Simulation summary

We ran r2SCANh on ZrSi₂O₆ (#15) and found that its magnetic moment is 0.00 μB per formula unit.

When tetrataenite (FeNi) is calculated with BLYP, the magnetic moment is 3.22 μB per formula unit.

We ran r²SCAN on SrAg₂IrF₈ (strontium silver iridium fluoride) (#10) (remark: another spin order may be lower) and found that its magnetic moment is 1.00 μB per formula unit.

When Rb₂MnFeF₈ (rubidium manganese iron fluoride) (#14) is calculated with r²SCAN (remark: another spin order may be lower), the magnetic moment is 1.00 μB per formula unit.

We ran r²SCAN on La6GaAl (I4/mmm) and found that its magnetic moment is 0.00 μB per formula unit.

We ran r²SCAN on Nd₂O₄ (#12) (remark: 4f moments left out) and found that its magnetic moment is 0.00 μB per formula unit.

We ran TPSS on Sr₃Ni₂O₅ (strontium nickel oxide) (#71) (remark: other calculations of this phase find no net moment) and found that its magnetic moment is 0.82 μB per formula unit.

When AuHf23O48 (Imm2) is calculated with r²SCAN, the magnetic moment is 0.00 μB per formula unit.

When Y₈CuIn₃ intermetallic (#186) is calculated with r²SCAN, the magnetic moment is 0.00 μB per formula unit.

When LiTlF₂ (lithium thallium fluoride) (#15) is calculated with GGA-PBE, the magnetic moment is 0.00 μB per formula unit.

When Cs₂LuReC₆N₆ (#225) is calculated with r²SCAN, the magnetic moment is 0.00 μB per formula unit.

When Cu₂In intermetallic (#227) is calculated with r²SCAN, the magnetic moment is 0.00 μB per formula unit.

When KAg₂ScCl₆ (potassium silver scandium chloride) (#4) is calculated with r2SCAN+rVV10, the magnetic moment is 0.00 μB per formula unit.

We ran HSE on Fe₂Co₅PtNi₄ intermetallic (#2) (remark: another spin order may be lower) and found that its magnetic moment is 19.97 μB per formula unit.

When Sr₂FeWO₆ (strontium iron tungsten oxide) (#14) is calculated with GGA-PBE, the magnetic moment is 4.0 μB per formula unit.

When CaICl (#156) is calculated with r2SCAN+rVV10, the magnetic moment is 0.00 μB per formula unit.

We ran r²SCAN on Lu₂Co₃Si₅ (lutetium cobalt silicide) (#15) (remark: the magnetic order is undecided) and found that its magnetic moment is 0.00 μB per formula unit.

When Zr₆CuAl intermetallic (#225) is calculated with GGA-PBEsol, the magnetic moment is 0.00 μB per formula unit.

When NaCuO₂ (sodium copper oxide) (#12) is calculated with HSEsol, the magnetic moment is 0.00 μB per formula unit.

We ran r²SCAN on Mn5Al2Si3 (C2/m) and found that its magnetic moment is 0.00 μB per formula unit.

When VF₂ (vanadium fluoride) (#225) is calculated with DFT-LDA (remark: another spin order may be lower), the magnetic moment is 3.0 μB per formula unit.

When Fe₅Zn₂Ga intermetallic (#139) is calculated with r²SCAN, the magnetic moment is 12.7 μB per formula unit.

When Ba₂TeBrCl₂ (#139) is calculated with r²SCAN, the magnetic moment is 0.00 μB per formula unit.

We ran PBE0 on RbZrF5 (P-1) and found that its magnetic moment is 0.00 μB per formula unit.

When Na₂CdZnSb₂ (sodium cadmium zinc antimonide) (#11) is calculated with GGA-PBE, the magnetic moment is 0.00 μB per formula unit.

We ran optB86b-vdW on In₃Te₄ (indium telluride) (#166) and found that its magnetic moment is 0.00 μB per formula unit.

When ZrRuO₄ (zirconium ruthenium oxide) (#29) is calculated with r²SCAN, the magnetic moment is 0.00 μB per formula unit.

When BaCo₂Ge (barium cobalt germanide) (#194) is calculated with DFT-LDA (remark: another spin order may be lower), the magnetic moment is 1.16 μB per formula unit.

We ran HSE on YTlGe₂O₇ (#5) and found that its magnetic moment is 0.00 μB per formula unit.

When Ni5Zn (P-62m) is calculated with r²SCAN, the magnetic moment is 2.63 μB per formula unit.

When V₃Cr₂Sc₃Co₄O₁₆ (#4) is calculated with r²SCAN, the magnetic moment is 0.00 μB per formula unit.

When Ga₂Co₂RhIrHf₂ (#115) is calculated with OFR2 (remark: another spin order may be lower), the magnetic moment is 2.02 μB per formula unit.